- InAlSb2 (P-4m2): r2SCAN unit cell volume (4 atoms) 128.9 Å³
- AuSi4Sb2 (C2/m): PET-OMat-S (machine-learned potential) unit-cell volume (14 atoms) 309.2 Å³
- Sc6Zn6SnPb2 (C2/m): MACE-MPA-0 (machine-learned potential) unit cell volume 601.9 Å³, number of atoms in the cell 30
- Lu2SiS (R-3m): PBEsol volume of the unit cell (hexagonal axes, 12 atoms) 246.2 Å³
- MnP-type PdSi (Pnma): PET-OMat-S (machine-learned potential) volume of the unit cell (Z = 4) 120.4 Å³
- LaScHfO5 (Pnma): r2SCAN unit-cell volume 407.0 Å³, number of formula units Z 4
- CoTa4Te4 (Pbam): r2SCAN+rVV10 conventional cell volume (36 atoms) 931.0 Å³
- Ta4Nb4MnFe (Cmmm): HSE06 unit cell volume 326.7 Å³, number of formula units Z 2, volume per atom 16.33 Å³